DFT results

With r²SCAN, we obtain for CsHgIrF₆ [P312] a shortest Ir–F distance of 1.99 Å, a shortest Hg–F distance of 2.36 Å and a shortest Cs–F distance of 2.98 Å.

Calculations on Mn₇Fe [Fm3̄m] with r²SCAN yield a shortest Mn–Fe distance of 2.67 Å and a nearest-neighbour Mn–Mn distance of 2.67 Å.

With r2SCAN+rVV10, we obtain for La₄GeSe₂S [Imma] a shortest La–Ge distance of 2.99 Å, a shortest La–S distance of 3.00 Å and a shortest La–Se distance of 3.08 Å.

Calculations on LiV₃O(PO₄)₃ [P2₁/m] with r2SCAN+U yield a shortest P–O distance of 1.50 Å, a shortest V–O distance of 1.77 Å and a shortest Li–O distance of 1.92 Å.

With r²SCAN, we obtain for Ni₈ZnP₂ [P1̄] a shortest Ni–P distance of 2.18 Å and a shortest Ni–Zn distance of 2.45 Å.

With r²SCAN, we obtain for BaAc₂Tl₃ [P4/mmm] a shortest Ac–Tl distance of 3.53 Å and a shortest Ba–Tl distance of 3.74 Å.

Calculations on LiBaYCl6 [P-31c] with r2SCAN+rVV10 yield a shortest Li–Cl distance of 2.57 Å, a shortest Y–Cl distance of 2.63 Å and a shortest Ba–Cl distance of 3.07 Å.

With r²SCAN, we obtain for BaSrGa₄O₈ [Imm2] a shortest Ga–O distance of 1.84 Å, a shortest Sr–O distance of 2.53 Å and a shortest Ba–O distance of 2.78 Å.

With r²SCAN, we obtain for Hf4InN [P2/m] a shortest Hf–N distance of 2.18 Å and a shortest Hf–In distance of 3.02 Å.

With r²SCAN, we obtain for Mg12RuIn6 [R-3] a shortest Mg–Ru distance of 2.86 Å, a shortest Ru–In distance of 2.95 Å and a shortest Mg–In distance of 2.96 Å.

With r²SCAN, we obtain for Ba₃GeO₅ [P4/ncc] a shortest Ge–O distance of 1.76 Å and a shortest Ba–O distance of 2.62 Å.

With r²SCAN, we obtain for CaCu₂Si₂ [P4/nmm] a shortest Cu–Si distance of 2.38 Å and a shortest Ca–Si distance of 3.06 Å.

Calculations on LaPd₉Au₃ [C2/m] with r²SCAN yield a nearest-neighbour Pd–Pd distance of 2.64 Å, a shortest Pd–Au distance of 2.68 Å and a shortest La–Pd distance of 3.21 Å.

Calculations on K6BaO4 [P63mc] with r²SCAN yield a shortest Ba–O distance of 2.46 Å and a shortest K–O distance of 2.56 Å.

Calculations on Al₂Te₂O₇ [C2/c] with r²SCAN yield a shortest Al–O distance of 1.75 Å and a shortest Te–O distance of 1.85 Å.

Calculations on Na4TeO5 [P-1] with r²SCAN yield a shortest Te–O distance of 1.90 Å and a shortest Na–O distance of 2.28 Å.

With r²SCAN, we obtain for Y₄Co₂InGe₄ [C2/m] a shortest Co–Ge distance of 2.40 Å, a shortest In–Ge distance of 2.91 Å and a shortest Y–Ge distance of 2.93 Å.

Calculations on MgTi₄S₈ [C2/m] with r²SCAN yield a shortest Ti–S distance of 2.39 Å and a shortest Mg–S distance of 2.57 Å.

Calculations on SrPdZnSi₂ [I4̄m2] with r²SCAN yield a nearest-neighbour Si–Si distance of 2.42 Å, a shortest Pd–Si distance of 2.52 Å, a shortest Zn–Si distance of 2.52 Å and a shortest Sr–Si distance of 3.24 Å.

With r²SCAN, we obtain for NaYP2S6 [P-1] a shortest P–S distance of 2.01 Å, a shortest Y–S distance of 2.78 Å and a shortest Na–S distance of 2.86 Å.

Calculations on Y₃Ir₉Sn₃Si₂ [P6̄2m] with r²SCAN yield a shortest Ir–Si distance of 2.42 Å, a shortest Ir–Sn distance of 2.72 Å and a shortest Y–Ir distance of 2.91 Å.

With r2SCAN+rVV10, we obtain for MgSnTe₂ [P3m1] a shortest Mg–Te distance of 2.79 Å and a shortest Sn–Te distance of 3.02 Å.

With r²SCAN, we obtain for ThPuO₄ [R3̄m] a shortest Pu–O distance of 2.36 Å and a shortest Th–O distance of 2.39 Å.

Calculations on Lu₂Zn₁₇ [P6₃/mmc] with r²SCAN yield a nearest-neighbour Zn–Zn distance of 2.49 Å and a shortest Lu–Zn distance of 3.01 Å.